Ca2Cu3Ga6 (P-62m, #189) by r2SCAN meta-GGA -> nearest neighbours (Cu–Ga) 2.39 Å, nearest neighbours (Ca–Ga) 3.14 Å
Y3Zn4Al7 (C2/m, #12) by r2SCAN meta-GGA -> nearest neighbours (Zn–Al) 2.50 Å, nearest neighbours (Y–Zn) 3.04 Å
MgInTe2 (R-3m, #166) by r2SCAN+rVV10 -> nearest neighbours (Mg–Te) 2.97 Å, nearest neighbours (In–Te) 3.10 Å
GaAlS3 (P2_1/m, #11) by r2SCAN+rVV10 -> nearest neighbours (Ga–S) 2.19 Å, nearest neighbours (Al–S) 2.31 Å
Y3HfRu4 (R-3m, #166) by r2SCAN meta-GGA -> nearest neighbours (Hf–Ru) 2.80 Å, nearest neighbours (Y–Ru) 2.80 Å
C5H9NO5Rh (P-1) by r2SCAN+rVV10 -> nearest neighbours (H–C) 1.09 Å, nearest neighbours (C–O) 1.25 Å, nearest neighbours (N–C) 1.33 Å, nearest neighbours (Rh–O) 2.03 Å
RbTl(SO4)2 (R32) by r2SCAN meta-GGA -> nearest neighbours (S–O) 1.45 Å, nearest neighbours (Tl–O) 2.25 Å, nearest neighbours (Rb–O) 2.98 Å
Rb4U3Si4O17 (C2/m, #12) by r2SCAN+U -> nearest neighbours (Si–O) 1.62 Å, nearest neighbours (U–O) 2.01 Å, nearest neighbours (Rb–O) 2.98 Å
Cu2Ag2Zn3 (C2/m, #12) by r2SCAN meta-GGA -> nearest neighbours (Cu–Cu) 2.53 Å, nearest neighbours (Zn–Zn) 2.53 Å, nearest neighbours (Cu–Zn) 2.61 Å, nearest neighbours (Cu–Ag) 2.68 Å
Ti2CuGa (P4/mmm) by r2SCAN meta-GGA -> nearest neighbours (Ti–Cu) 2.69 Å, nearest neighbours (Ga–Ga) 2.79 Å
Cs2Tl2HgSe4 (P-1, #2) by r2SCAN+rVV10 -> nearest neighbours (Se–Se) 2.40 Å, nearest neighbours (Hg–Se) 2.44 Å, nearest neighbours (Tl–Se) 2.93 Å, nearest neighbours (Cs–Se) 3.54 Å